First-principles data

## K3AuGe4 (Pmmn)
HSE06 results
computed band-gap energy: 1.20 eV